DFT results

With HSE06+BSE, we obtain for trigonal SrCa2O3 (P-3m1) (at 12 GPa) a BSE refractive index at 589 nm of 2.035. With HSE06+BSE, we obtain for cubic CaGeO3 (calcium metagermanate) (Pm-3m) (on the lattice of CaSiO3) a BSE refractive index at 589 nm of 1.913.